Calculated properties

O₂₄P₆Sb₂TiV₃ (#1); r²SCAN+U; net spin moment: 0.2 μ_B/atom